| compound | space group | method | result |
|---|---|---|---|
| perovskite VHoO$_3$ | - | r2SCAN+U | mean atoms-in-molecules (AIM) basin volume for Ho 12.5 Å3; mean atoms-in-molecules (AIM) basin volume for V 7.6 Å3; mean atoms-in-molecules (AIM) basin volume for O 11.8 Å3 |
| ReRb$_3$H$_8$ | I$\bar{4}$2m | r2SCAN | mean atoms-in-molecules (AIM) basin volume for Rb 28.1 Å3; mean atoms-in-molecules (AIM) basin volume for Re 16.3 Å3; mean atoms-in-molecules (AIM) basin volume for H 9.7 Å3 |
| LiRa4Sb3O12 | Im-3m | r2SCAN | mean atoms-in-molecules (AIM) basin volume for Li 3.6 Å3; mean atoms-in-molecules (AIM) basin volume for Ra 24.4 Å3; mean atoms-in-molecules (AIM) basin volume for Sb 9.3 Å3; mean atoms-in-molecules (AIM) basin volume for O 13.7 Å3 |
| Sc6RuIn5 | Cmmm | r2SCAN | mean atoms-in-molecules (AIM) basin volume for Sc 12.5 Å3; mean atoms-in-molecules (AIM) basin volume for Ru 30.3 Å3; mean atoms-in-molecules (AIM) basin volume for In 29.7 Å3 |
| RuMgY$_2$C | P4/mmm | r2SCAN | mean atoms-in-molecules (AIM) basin volume for Y 17.2 Å3; mean atoms-in-molecules (AIM) basin volume for Mg 20.4 Å3; mean atoms-in-molecules (AIM) basin volume for Ru 31.3 Å3; mean atoms-in-molecules (AIM) basin volume for C 13.2 Å3 |
| CuBi$_3$SrS$_6$ | Pmc2$_1$ | r2SCAN | mean atoms-in-molecules (AIM) basin volume for Sr 18.5 Å3; mean atoms-in-molecules (AIM) basin volume for Bi 22.7 Å3; mean atoms-in-molecules (AIM) basin volume for Cu 14.1 Å3; mean atoms-in-molecules (AIM) basin volume for S 27.1 Å3 |
| BeIr$_2$Ti | Fm$\bar{3}$m | r2SCAN | mean atoms-in-molecules (AIM) basin volume for Ti 7.9 Å3; mean atoms-in-molecules (AIM) basin volume for Ir 20.9 Å3; mean atoms-in-molecules (AIM) basin volume for Be 2.2 Å3 |
| Sn$_2$AgPdBa | I$\bar{4}$m2 | r2SCAN | mean atoms-in-molecules (AIM) basin volume for Ba 27.5 Å3; mean atoms-in-molecules (AIM) basin volume for Pd 24.5 Å3; mean atoms-in-molecules (AIM) basin volume for Ag 23.2 Å3; mean atoms-in-molecules (AIM) basin volume for Sn 27.4 Å3 |
| RhW$_2$B$_2$ | Immm | r2SCAN | mean atoms-in-molecules (AIM) basin volume for W 13.1 Å3; mean atoms-in-molecules (AIM) basin volume for Rh 13.9 Å3; mean atoms-in-molecules (AIM) basin volume for B 7.8 Å3 |
| C$_6$H$_5$N$_3$O | P2$_1$/c | r2SCAN+rVV10 | mean atoms-in-molecules (AIM) basin volume for C 8.8 Å3; mean atoms-in-molecules (AIM) basin volume for H 4.7 Å3; mean atoms-in-molecules (AIM) basin volume for O 17.2 Å3; mean atoms-in-molecules (AIM) basin volume for N 14.9 Å3 |
| ReSrBaN$_3$ | P6$_3$/mmc | r2SCAN | mean atoms-in-molecules (AIM) basin volume for Ba 28.1 Å3; mean atoms-in-molecules (AIM) basin volume for Sr 17.5 Å3; mean atoms-in-molecules (AIM) basin volume for Re 21.7 Å3; mean atoms-in-molecules (AIM) basin volume for N 19.2 Å3 |
| IrSrF$_6$ | P$\bar{1}$ | r2SCAN | mean atoms-in-molecules (AIM) basin volume for Sr 16.5 Å3; mean atoms-in-molecules (AIM) basin volume for Ir 12.0 Å3; mean atoms-in-molecules (AIM) basin volume for F 12.4 Å3 |
| TaHf$_2$Ge$_6$ | C222 | r2SCAN | mean atoms-in-molecules (AIM) basin volume for Hf 14.0 Å3; mean atoms-in-molecules (AIM) basin volume for Ta 15.8 Å3; mean atoms-in-molecules (AIM) basin volume for Ge 18.2 Å3 |
| In$_2$Zn$_{15}$Ba$_2$ | R$\bar{3}$m | r2SCAN | mean atoms-in-molecules (AIM) basin volume for Ba 24.9 Å3; mean atoms-in-molecules (AIM) basin volume for Zn 17.1 Å3; mean atoms-in-molecules (AIM) basin volume for In 21.0 Å3 |
| Ca$_4$PCl$_5$ | C2/m | r2SCAN+rVV10 | mean atoms-in-molecules (AIM) basin volume for Ca 13.6 Å3; mean atoms-in-molecules (AIM) basin volume for P 36.4 Å3; mean atoms-in-molecules (AIM) basin volume for Cl 34.6 Å3 |
| MgSr$_2$BaSe$_4$ | Cmcm | r2SCAN+rVV10 | mean atoms-in-molecules (AIM) basin volume for Ba 29.2 Å3; mean atoms-in-molecules (AIM) basin volume for Sr 19.3 Å3; mean atoms-in-molecules (AIM) basin volume for Mg 6.5 Å3; mean atoms-in-molecules (AIM) basin volume for Se 42.3 Å3 |
| TaCu$_2$CsSe$_4$ | Ama2 | r2SCAN+rVV10 | mean atoms-in-molecules (AIM) basin volume for Cs 37.7 Å3; mean atoms-in-molecules (AIM) basin volume for Cu 14.7 Å3; mean atoms-in-molecules (AIM) basin volume for Ta 15.0 Å3; mean atoms-in-molecules (AIM) basin volume for Se 33.7 Å3 |
| PaSb$_2$ | P4/nmm | r2SCAN+rVV10 | mean atoms-in-molecules (AIM) basin volume for Pa 22.4 Å3; mean atoms-in-molecules (AIM) basin volume for Sb 29.4 Å3 |
| La6CoRh2Pd | R3 | r2SCAN | mean atoms-in-molecules (AIM) basin volume for La 28.8 Å3; mean atoms-in-molecules (AIM) basin volume for Co 25.4 Å3; mean atoms-in-molecules (AIM) basin volume for Rh 31.1 Å3; mean atoms-in-molecules (AIM) basin volume for Pd 31.4 Å3 |
| Zn$_3$V$_4$Zr$_2$C$_3$ | C2/c | r2SCAN | mean atoms-in-molecules (AIM) basin volume for Zr 14.1 Å3; mean atoms-in-molecules (AIM) basin volume for V 9.9 Å3; mean atoms-in-molecules (AIM) basin volume for Zn 17.5 Å3; mean atoms-in-molecules (AIM) basin volume for C 11.5 Å3 |
| Sn$_2$RhMg | Cmcm | r2SCAN | mean atoms-in-molecules (AIM) basin volume for Mg 7.2 Å3; mean atoms-in-molecules (AIM) basin volume for Rh 25.3 Å3; mean atoms-in-molecules (AIM) basin volume for Sn 24.4 Å3 |
| Pb$_3$Mg$_3$TeO$_{14}$P$_2$ | P321 | r2SCAN | mean atoms-in-molecules (AIM) basin volume for Pb 23.1 Å3; mean atoms-in-molecules (AIM) basin volume for Mg 5.0 Å3; mean atoms-in-molecules (AIM) basin volume for P 2.9 Å3; mean atoms-in-molecules (AIM) basin volume for Te 8.3 Å3; mean atoms-in-molecules (AIM) basin volume for O 15.9 Å3 |
| Zn$_6$CuIr$_5$ | Cmmm | r2SCAN | mean atoms-in-molecules (AIM) basin volume for Ir 17.9 Å3; mean atoms-in-molecules (AIM) basin volume for Cu 11.8 Å3; mean atoms-in-molecules (AIM) basin volume for Zn 9.9 Å3 |
| Ir$_5$Nb | Cmmm | r2SCAN | mean atoms-in-molecules (AIM) basin volume for Nb 10.8 Å3; mean atoms-in-molecules (AIM) basin volume for Ir 15.4 Å3 |
| YDyLi$_2$S$_4$ | P2/m | r2SCAN | mean atoms-in-molecules (AIM) basin volume for Li 3.9 Å3; mean atoms-in-molecules (AIM) basin volume for Dy 15.3 Å3; mean atoms-in-molecules (AIM) basin volume for Y 14.1 Å3; mean atoms-in-molecules (AIM) basin volume for S 31.5 Å3 |
| cubic K2SiH6 | Fm-3m | r2SCAN | mean atoms-in-molecules (AIM) basin volume for K 19.9 Å3; mean atoms-in-molecules (AIM) basin volume for Si 4.4 Å3; mean atoms-in-molecules (AIM) basin volume for H 12.0 Å3 |
| Ta$_4$SrS$_8$ | P$\bar{1}$ | r2SCAN+rVV10 | mean atoms-in-molecules (AIM) basin volume for Sr 19.6 Å3; mean atoms-in-molecules (AIM) basin volume for Ta 13.1 Å3; mean atoms-in-molecules (AIM) basin volume for S 23.7 Å3 |
| In$_2$K$_2$Te$_3$ | C2/m | r2SCAN+rVV10 | mean atoms-in-molecules (AIM) basin volume for K 23.1 Å3; mean atoms-in-molecules (AIM) basin volume for In 27.8 Å3; mean atoms-in-molecules (AIM) basin volume for Te 52.9 Å3 |
| AuCu$_4$Sr$_2$As$_3$ | P$\bar{4}$m2 | r2SCAN | mean atoms-in-molecules (AIM) basin volume for Sr 17.9 Å3; mean atoms-in-molecules (AIM) basin volume for Cu 14.5 Å3; mean atoms-in-molecules (AIM) basin volume for Au 23.2 Å3; mean atoms-in-molecules (AIM) basin volume for As 23.7 Å3 |
| CaMg$_2$P$_2$O$_8$ | P$\bar{3}$ | r2SCAN | mean atoms-in-molecules (AIM) basin volume for Ca 12.3 Å3; mean atoms-in-molecules (AIM) basin volume for Mg 5.2 Å3; mean atoms-in-molecules (AIM) basin volume for P 2.8 Å3; mean atoms-in-molecules (AIM) basin volume for O 17.4 Å3 |
| C$_{18}$H$_{16}$O$_5$ | P$\bar{1}$ | r2SCAN+rVV10 | mean atoms-in-molecules (AIM) basin volume for C 9.7 Å3; mean atoms-in-molecules (AIM) basin volume for H 6.2 Å3; mean atoms-in-molecules (AIM) basin volume for O 14.7 Å3 |
| Zn$_6$Sc$_2$Y | P6/mmm | r2SCAN | mean atoms-in-molecules (AIM) basin volume for Y 15.6 Å3; mean atoms-in-molecules (AIM) basin volume for Sc 12.3 Å3; mean atoms-in-molecules (AIM) basin volume for Zn 20.4 Å3 |